WVS2Te2 (P3m1, #156) was studied in r2SCAN+rVV10, where its formation energy equals -0.6 eV per atom.
Within r²SCAN, Zr<sub>3</sub>TiSb<sub>5</sub> (P6<sub>3</sub>/mcm, #193) is found to have a net magnetic moment of 0.0 μB per atom.
N-type carriers in Ba<sub>2</sub>TiOF<sub>6</sub> (Cc, #9) was studied in HSE06 with spin–orbit coupling, where its Seebeck coefficient at 300 K (doping 1e+18 per cm³) equals -758 μV/K, its Seebeck coefficient at 300 K (doping 1e+19 per cm³) equals -560 μV/K, its Seebeck coefficient at 300 K (doping 1e+20 per cm³) equals -361 μV/K and its Seebeck coefficient at 300 K (doping 1e+21 per cm³) equals -160 μV/K.
Valence-band holes in beta-germanium(IV) selenide was studied in r2SCAN with spin–orbit coupling, where its Seebeck coefficient at 900 K (doping 1e+18 per cm³) equals 707 μV/K, its Seebeck coefficient at 900 K (doping 1e+19 per cm³) equals 508 μV/K, its Seebeck coefficient at 900 K (doping 1e+20 per cm³) equals 310 μV/K and its Seebeck coefficient at 900 K (doping 1e+21 per cm³) equals 114 μV/K.
Within r2SCAN+rVV10, Ba<sub>4</sub>Fe<sub>2</sub>S<sub>4</sub>I<sub>5</sub> (I4/m, #87) is found to have an energy above hull of 0.0 meV/atom, a cohesive energy of 4.34 eV/atom, a density of 4.86 g/cm³ and a formation energy with spin-orbit coupling of -1.772 eV/atom.
Within r2SCAN+rVV10, CuPtS4 (C2/c) is found to have a bulk over shear modulus of 1.59, a longitudinal sound speed of 3.34 km/s, a transverse sound speed of 1.95 km/s, a mean sound speed of 2.16 km/s, a Debye temperature of 231 K and a minimum lattice thermal conductivity of 0.52 W/(m K).
CoInGa<sub>2</sub>O<sub>6</sub> (C2/c, #15) was studied in r2SCAN+U, where its mean spins with what they induce (Co) equals 4 μB.
MgRu2Sn2 (P4/mbm) was studied in r²SCAN, where its states at Fermi level with spin-orbit coupling equals 0.36 per eV per atom.
Within r2SCAN+rVV10, a random solid solution of Hg<sub>x</sub>Cd<sub>1−x</sub>Te (x = 0.629) (F-43m, #216) is found to have a mixing energy of 3.6 meV/atom, an interaction parameter of 0.031 eV per shared site, a density of 7.07 g/cm³ and a volume above Vegard's law of -0.1 %.
Within r²SCAN, ScNiRh (Imma, #74) is found to have a permittivity at 633 nm (ε1) of -6.3 and a permittivity at 633 nm (ε2) of 29.
K<sub>2</sub>NaInSb<sub>2</sub> (Cmce, #64) was studied in r2SCAN+rVV10, quasi-harmonic to first order, where its mean linear thermal expansion at 300 K by r2SCAN equals 23.1 10⁻⁶/K, its mean Grüneisen parameter at 300 K by r2SCAN equals 1.28 and its thermal pressure coefficient at 300 K by r2SCAN equals 1.54 MPa/K.
Within HSE06, N vacancy in AlN (Fm-3m) is found to have a transition level above valence band (0/-1) of 4.90 eV and a transition level below conduction band (0/-1) of 1.16 eV.